{"compound": "Ta2Hf", "space_group": "P6_3/mmc, #194", "method": "DFT-r2SCAN", "ΔSC [meV]": 1.4, "relative spread of SC gap values [%]": 47, "London penetration depth λL [nm]": 89, "ξ [nm]": 16, "renormalized Sommerfeld coefficient γ0(1 + λep) [mJ/(K² mol of formula units)]": 25, "spin-summed density of states at the Fermi energy [per eV per atom]": 1.68}